DFT results

Task: estimate the GLLB-SC result for zincblende ZnS.
Answer: calculated difference between the direct and fundamental band gaps (GLLB-SC) 0.00 eV